Computed values

[r2SCAN+rVV10 shifted to the HSE06 gap] KPaAs₂ [No. 166]: RI (long-wavelength limit) = 3.06, electronic part of the relative permittivity (ε_el) = 9.36, index of refraction at 589 nm = 4.66, Δn (long-wavelength limit) = 0.716, Δn(589 nm) = 2.102, direct optical absorption onset E_onset at 1 μm⁻¹ = 2.02 eV
[r2SCAN] BaB₄S₇ [No. 31]: largest component of the Pockels tensor = 1.49 pm/V, max. electro-optic FOM (n³r) = 22.1 pm/V, largest n³r divided by the dielectric constant along the field = 2.25 pm/V
[PET-OMat-S (machine-learned potential)] NiAs-type PtSb: incompressibility = 118 GPa
[r2SCAN] HfPtSi [No. 216]: electron effective mass = 1.00 m₀
[r2SCAN] Hf₂Sn [No. 139], +3% isotropic strain within the (001) plane: average band velocity magnitude at E_F = 3.563 10⁵ m/s, strain-induced change in total energy = 25.66 meV/atom, half-trace of the in-plane stress tensor (compression negative) = 6.082 GPa
[r2SCAN] FePt₆Ni [No. 123], +4.5% (001) biaxial strain, out-of-plane dimension fixed: D(E) averaged from about 0.4 eV below to about 0.4 eV above E_F = 1.059 states/eV per atom, spin polarisation in the vicinity of the Fermi level = -21.41 %, largest atomic spin magnetic moment = 3.585 μB
[r2SCAN] Zr₅Pb₃Se [No. 193], point defect P_{Se}, substituted fraction x = 1/4: D(E) averaged from about 0.4 eV below to about 0.4 eV above E_F = 0.474 states/eV per atom
[HSE06] Sc3CS2 [C2/m]: computed band gap = 0.00 eV
[r2SCAN] V4RhAu3 [I4/mmm]: incompressibility = 214 GPa
[r2SCAN] BeTe(001)–Pt₂Si interface: interface energy = 0.80 J/m²
[r2SCAN+rVV10] Rb₃FeS₃ [No. 14]: rubidium phonon band centre = 74 cm-1, iron phonon band centre = 207 cm-1, sulfur phonon band centre = 199 cm-1
[r2SCAN+rVV10] spinel Lu₂MgSe₄: elastic tensor component C11 = 80.3 GPa, elastic tensor component C12 = 51.7 GPa, elastic tensor component C44 = 30.3 GPa
[r2SCAN] Bi₂InS₄F [No. 12]: Bi-site V_zz = -27.8 ×10²¹ V/m², EFG asymmetry parameter η at the Bi site = 0.50, modulus of the bismuth nuclear quadrupole coupling e²Qq/h = 284 MHz, highest zero-field quadrupole resonance frequency of the Bi nuclei = 46.4 MHz, In-site V_zz = -10.8 ×10²¹ V/m², EFG asymmetry parameter η at the In site = 0.08
[r2SCAN+D3] a-Te₀.₄₈Ge₀.₃₁Si₀.₁₆Ga₀.₀₅ (remark: a learned potential made the glass): energy of formation (E_form) = 0.040 eV/atom
[HSE06] ZnCrF6 [R-3]: computed lowest direct bandgap = 3.20 eV
[HSE06 with spin–orbit coupling] GaP₁₋ₓSbₓ (x = 0.4375)/AlAs₁₋ₓSbₓ (x = 0.0625) heterojunction (substrate: GaAs(001)): CBO (second layer relative to the first layer) = -0.310 eV, VBO (first layer relative to the second layer) = 0.745 eV, computed E_g(first layer) = 1.34 eV, computed E_g(second layer) = 1.78 eV
[HSE06] Ag₄P₂S₇ [No. 15]: electronic part of the relative permittivity (ε_el) = 5.69, refractive index = 2.39, Δn = 0.108, normal-incidence reflectance below the band gap = 0.167, electronic polarisability = 40.6 Å³ per formula unit
[r2SCAN with spin–orbit coupling] KBrF4 [I4/mcm]: spin splitting of the valence band = 0.00 meV, valence-band spin-splitting constant = 0.00 eV Å, SOC-induced conduction-band spin splitting = 0.00 meV, linear spin-splitting coefficient of the conduction band = 0.00 eV Å
[r2SCAN+U] NiSb2O4 [P42/mbc], (100) surface, ending in SbO2 (out of Sb2O2) over Sb (out of Sb2O2) and O: position of filled surface states above the valence band edge = 0.59 eV, mean in-plane tensile surface stress = 0.2 N/m
[r2SCAN] Zr₁₂AgIn₃ [No. 123]: atomic volume = 22.0 Å^3/atom
[r2SCAN+rVV10 shifted to the HSE06 gap] Gd(NO₃)(OH)₂ [No. 4]: RI (long-wavelength limit) = 1.77, electronic part of the relative permittivity (ε_el) = 3.13, index of refraction at 589 nm = 1.79, Δn (long-wavelength limit) = 0.145, Δn(589 nm) = 0.154, V-number = 46
[SevenNet-0+D3(BJ) (machine-learned potential)] H₄GeNBr₃ [No. 146]: atomic volume = 20.1 Å^3/atom
[r2SCAN] Sr2Bi2O7 [Imma]: ratio of bulk modulus to shear modulus = 1.81, longitudinal acoustic velocity = 5.39 km/s, transverse sound velocity = 3.04 km/s, mean acoustic wave velocity = 3.38 km/s, Debye temperature = 407 K, minimum lattice contribution to the thermal conductivity = 1.0 W/mK
[r2SCAN+rVV10] Rb₂Y₂TeS₃ [No. 156]: E_form = -2.02 eV/atom
[r2SCAN] Ca2RhCu2 [Immm]: free-carrier plasma frequency = 4.47 eV, r.m.s. Fermi speed = 5.88 ×10⁵ m/s, bulk resistivity × electron mean free path = 14.9 ×10⁻¹⁶ Ω m², smallest principal plasma frequency = 3.38 eV, maximum plasma frequency = 5.56 eV, product of bulk resistivity and mean free path (ρ_0λ) along the optimal axis = 9.80 ×10⁻¹⁶ Ω m²
[r2SCAN+rVV10] C₁₆H₁₂MnN₂O₄ [No. 2]: elastic tensor component C24 = 8.4 GPa, elastic tensor component C25 = -0.4 GPa, elastic tensor component C26 = 3.1 GPa, elastic tensor component C34 = 26.8 GPa, elastic tensor component C35 = -26.7 GPa, elastic tensor component C36 = -16.4 GPa
[r2SCAN+rVV10 with HSE06 band edges] Cd3Te2Se [Cc], Se vacancy, in the growth that favours it most: formation energy (E_F = E_g/2) = 1.59 eV
[PET-OMAD-S (machine-learned potential)] Ga4PAs2Sb [I-4]: minimum optical phonon frequency ω_min at the Γ point (imaginary modes negative) = 74.73 cm-1, mean κ_lat (T = 300 K) = 19.32 W/mK, κ_L (⊥ c, 300 K) = 20.20 W/mK, κ_L,c(300 K) = 17.57 W/mK, average κ_L at 300 K (isotopically pure) = 19.65 W/mK
[r2SCAN] CrPd₂Au₆ [No. 12]: DOS at E_F with SOC = 0.35 per eV per atom
[r2SCAN+U] FrPu₂Cl₇ [No. 65]: Pu-projected spin moment magnitude from a calculation with spin-orbit coupling = 4.55 μB
[r2SCAN+rVV10] Y₆IrSb₂ [No. 189]: incompressibility = 72 GPa
[r2SCAN+rVV10 with HSE06 band edges] P4/nmm BiOF(001)/Pa-3 PtP₂(100) interface: VBO (film relative to the substrate) = -2.45 eV, CBO (film relative to the substrate) = -0.00276 eV